Computed values

PBEsol gives YGa3B3 [No. 160] a unit cell volume (hexagonal axes, Z = 3) of 352.5 Å³.

PBEsol predicts that VCuSe2 [No. 186] has a volume of the unit cell (8 atoms) of 134.6 Å³ and a volume per atom of 16.83 Å³.

PBE+D3(BJ) predicts that AlB5Sb6 [No. 189] has a cell volume V (Z = 1) of 272.8 Å³.

r2SCAN+rVV10 predicts that Rb4SnSiS6 [No. 8] has a unit cell volume of 737.3 Å³ and a number of atoms in the cell of 24.

Stillinger-Weber (force field) gives CdZn4STe4 [Imm2] a volume of the conventional unit cell (20 atoms) of 550.8 Å³.

PET-OMAD-S (machine-learned potential) predicts that AuBS2 [P21] has a unit cell volume (8 atoms) of 139.6 Å³.

r²SCAN gives Nb2Cd3P4 [No. 215] a cell volume of 199.0 Å³, a number of atoms in the cell of 9 and a volume per atom of 22.12 Å³.

r2SCAN+D3(BJ) gives In4Se3S2 [No. 12] a unit cell volume (18 atoms) of 437.0 Å³.

PBE gives ZnHgSSe [No. 160] a unit cell volume (hexagonal axes) of 302.5 Å³ and a number of formula units Z of 3.

PBE+D3(BJ) predicts that Hf2TeSe3 [No. 164] has a unit-cell volume of 305.9 Å³ and a number of formula units Z of 2.

PET-OMat-S (machine-learned potential) gives PrLaAl2Si2 [Imm2] a cell volume V of 270.4 Å³ and a number of atoms in the cell of 12.

r2SCAN+rVV10 gives C14H18CdO12S2 [No. 2] a unit cell volume of 437.1 Å³, a number of formula units Z of 1 and a volume per atom of 9.300 Å³.